Computed values

* BaBe$_{2}$N$_{2}$ (I4/mcm): r2SCAN meta-GGA Debye-averaged speed of sound 3.99 km s⁻¹, maximum sound velocity over all directions 8.53 km s⁻¹, minimum acoustic velocity v$_{min}$ over all propagation directions 2.96 km s⁻¹, polycrystalline acoustic impedance 29.3 MRayl, minimum lattice thermal conductivity at 300 K (Cahill model) 1.15 W/m-K
* wolframite-type MgWO$_{4}$: r2SCAN+U Debye-averaged speed of sound 3.53 km s⁻¹, maximum sound velocity over all directions 6.93 km s⁻¹, minimum acoustic velocity v$_{min}$ over all propagation directions 2.28 km s⁻¹, polycrystalline acoustic impedance 41.0 MRayl, minimum lattice thermal conductivity at 300 K (Cahill model) 1.18 W/m-K